At the r2SCAN+rVV10 level, Cs2ZrI2Cl4 in No. 139 shows a unit-cell volume of 633.8 Å³ and a number of formula units Z of 2.

According to DFT (PBEsol), antiperovskite Mn4N has a conventional cell volume (Z = 1) of 50.05 Å³.

According to optB88-vdW, KAs2 in No. 227 has a cell volume of 603.4 Å³ and a number of atoms in the cell of 24.

At the hybrid DFT (HSE06) level, yavapaiite-type BaGeP2O8 shows a conventional cell volume of 316.2 Å³ and a number of formula units Z of 2.

At the DFT (r2SCAN) level, BaHg4 in I4/mmm shows a cell volume V (10 atoms) of 287.4 Å³ and a volume per atom of 28.74 Å³.

According to DFT (r2SCAN), SrMgZr3CN4 in No. 160 has a unit cell volume (hexagonal axes, 30 atoms) of 390.6 Å³.

According to PET-OMAD-S (machine-learned potential), Hf2Nb7C6 in P1 has a cell volume of 196.2 Å³, a number of formula units Z of 1 and a volume per atom of 13.08 Å³.

At the DFT (r2SCAN) level, BiTeSe3 in No. 11 shows a cell volume of 322.8 Å³, a number of formula units Z of 2 and a volume per atom of 32.28 Å³.

At the rMS-RPBEl level, Cs2KCr3Te6 in C2/m shows a conventional cell volume of 787.9 Å³ and a number of atoms in the cell of 24.

At the EAM (force field) level, PtCuAl4 in No. 97 shows a unit-cell volume (Z = 2) of 194.3 Å³ and a volume per atom of 16.19 Å³.

At the PET-OMAD-S (machine-learned potential) level, NbIr3 in No. 221 shows a volume of the conventional unit cell (4 atoms) of 58.57 Å³.

According to DFT (r2SCAN), SnGe2Si in Cmcm has a unit cell volume (16 atoms) of 399.2 Å³.

According to HSE12s, Y3RhAl3Sn2 in No. 189 has a unit cell volume of 194.7 Å³, a number of formula units Z of 1 and a volume per atom of 21.63 Å³.

At the PET-OMat-S+D3(BJ) (machine-learned potential) level, Li2CoAlO4 in No. 12 shows a cell volume of 126.5 Å³, a number of formula units Z of 2 and a volume per atom of 7.908 Å³.

According to r2SCAN+U, NiPa2O6 in P42/mnm has a cell volume V (Z = 2) of 252.2 Å³.

According to GFN1-xTB (tight binding), SnGe5Si2 in No. 82 has a volume of the unit cell of 390.4 Å³, a number of atoms in the cell of 16 and a volume per atom of 24.40 Å³.

At the SOGGA level, Mn2CoIn in No. 216 (remark: doubtful) shows a unit cell volume (16 atoms) of 210.1 Å³.

At the r2SCAN+U level, CaVTeO6 in P-31c shows a unit-cell volume (Z = 2) of 228.2 Å³ and a volume per atom of 12.68 Å³.

According to DFT (r2SCAN), Lu2Mn3Ir in P63/mmc has a cell volume V of 211.8 Å³ and a number of atoms in the cell of 12.

According to DFT (r2SCAN), Zr6BeB11 in P-62m has a unit cell volume of 188.8 Å³ and a number of formula units Z of 1.

At the GFN1-xTB (tight binding) level, Sn5Ge2Si3 in R3m shows a unit cell volume (hexagonal axes) of 827.5 Å³, a number of formula units Z of 3 and a volume per atom of 27.58 Å³.

According to r2SCAN+rVV10, CsAgHfSe2S in P21/m has a unit cell volume of 329.0 Å³ and a number of atoms in the cell of 12.

According to DFT (PBEsol), Li2Se2SbPS2 in No. 6 has a conventional cell volume of 495.1 Å³ and a number of atoms in the cell of 24.

According to DFT (r2SCAN), SrBiCrTcO6 in No. 146 has a unit cell volume (hexagonal axes) of 364.8 Å³ and a number of atoms in the cell of 30.

At the DFT (PBEsol) level, Ba2SrHf3O9 in No. 123 shows a cell volume V of 211.2 Å³, a number of atoms in the cell of 15 and a volume per atom of 14.08 Å³.

At the DFT (r2SCAN) level, Sr2Mo2O5 in No. 65 shows a cell volume of 236.3 Å³ and a number of formula units Z of 2.

At the MACE-MPA-0+D3(BJ) (machine-learned potential) level, NaBaZrBiO6 in P4/nmm shows a unit-cell volume (20 atoms) of 297.6 Å³.

At the DFT (r2SCAN) level, MnPt8Al2 in No. 12 shows a unit cell volume (Z = 2) of 327.8 Å³.

According to DFT (r2SCAN), RhCu2Al6 in No. 12 has a conventional cell volume of 292.2 Å³ and a number of atoms in the cell of 18.

According to r2SCAN+rVV10, SrPb2WO6 in No. 146 has a cell volume V (hexagonal axes) of 450.9 Å³ and a number of atoms in the cell of 30.

At the DFT (PBEsol) level, PdPt3Te8 in No. 148 shows a cell volume (hexagonal axes) of 855.4 Å³ and a number of formula units Z of 3.

At the PET-MAD-S 1.6 (machine-learned potential) level, Zr2Rh in I4/mcm shows a conventional cell volume of 239.0 Å³ and a number of formula units Z of 4.